We ran r²SCAN+rVV10 on SrGa (R-3m) and found that its conventional cell volume (hexagonal axes) is 406.0 Å³ and its number of atoms in the cell is 12.

When FeNi₃ (P4/mmm) is calculated with PBEsol (remark: not the ground state), the cell volume V (4 atoms) is 42.30 Å³.

We ran SevenNet-0 (machine-learned potential) on lanthanum fluoride sulfide (P4/nmm) and found that its volume of the conventional unit cell is 115.4 Å³ and its number of atoms in the cell is 6.

We ran MACE-MPA-0 (machine-learned potential) on Rb₂OsCl₃Br₃ (Fmm2) and found that its unit cell volume is 1164 Å³, its number of formula units Z is 4 and its volume per atom is 32.33 Å³.

We ran rVV10 on W₃MoS₃Se₅ (P3m1) and found that its unit cell volume is 243.4 Å³ and its number of formula units Z is 1.

We ran optB86b-vdW on Tl₃AsS₄ (Pnma) and found that its volume of the conventional unit cell is 878.4 Å³, its number of atoms in the cell is 32 and its volume per atom is 27.45 Å³.

We ran r2SCAN on tin (C2/m) and found that its volume of the conventional unit cell is 589.0 Å³ and its number of atoms in the cell is 16.

We ran GFN1-xTB (tight binding) on SiGe (R3̄m) and found that its cell volume (hexagonal axes, 12 atoms) is 276.4 Å³.

We ran PBEsol on Mg₂Hf₂Ti (I4/mmm) and found that its unit cell volume is 207.0 Å³ and its number of atoms in the cell is 10.

When CsCl-type HfOs is calculated with WC, the volume of the unit cell (Z = 1) is 33.74 Å³ and the volume per atom is 16.87 Å³.

When orthorhombic LuFeO3 (Pnma) is calculated with SevenNet-0 (machine-learned potential), the cell volume V (Z = 4) is 224.1 Å³.

When PtCu₃ (Pm3̄m) is calculated with PBE, the unit cell volume (Z = 1) is 52.12 Å³.